Computed values

LDA run on MoSi2-type Ti2Pd (I4/mmm) finished: cell volume V = 90.43 Å³, number of atoms in the cell = 6, volume per atom = 15.07 Å³
vdW-DF3-opt1 run on SiS2 (P42/mnm) finished: cell volume V (6 atoms) = 105.0 Å³, volume per atom = 17.51 Å³
r²SCAN run on BiSbGe2O7 (C2) finished: cell volume V = 311.7 Å³, number of formula units Z = 2
r²SCAN run on cubic spinel Ge2SiN4 finished: cell volume V (Z = 8) = 522.9 Å³, volume per atom = 9.337 Å³